First-principles data

| Formula | Symmetry | Method | Result |
|---|---|---|---|
| AlGeMn | P4mm | r2SCAN | unit cell volume (Z = 1) 45.60 Å³ |
| SbTeY2 | Fd-3m | PET-MAD-S 1.6 (machine-learned potential) | unit cell volume 1895 Å³; number of formula units Z 16 |
| Sn4SSe3 | R-3m | vdW-DF-C09 | unit cell volume (hexagonal axes) 638.7 Å³; number of formula units Z 3 |
| Ba2GaO3 | Pc | r2SCAN | unit cell volume (Z = 4) 483.6 Å³; volume per atom 20.15 Å³ |
| Ge3PtSr | I4mm | HISS | unit cell volume 202.6 Å³; number of formula units Z 2 |
| LiMoN2 | P63/mmc | r2SCAN | unit cell volume 76.00 Å³; number of atoms in the cell 8 |
| body-centered cubic W | - | PBEsol | unit cell volume (2 atoms) 31.38 Å³ |
| GeSi3Ti2V2 | Pm | PBE | unit cell volume (8 atoms) 115.3 Å³ |
| SnGe2SiO8 | C2/m | r2SCAN | unit cell volume 229.7 Å³; number of formula units Z 2 |
| Pb4Bi2IBr | P2/m | PBEsol | unit cell volume 277.2 Å³; number of formula units Z 1 |
| NaGeAsS4 | Cmcm | r²SCAN+rVV10 | unit cell volume 667.0 Å³; number of atoms in the cell 28 |
| Li8La4TiNb7O28 | Pm | r2SCAN | unit cell volume 565.4 Å³; number of atoms in the cell 48; volume per atom 11.78 Å³ |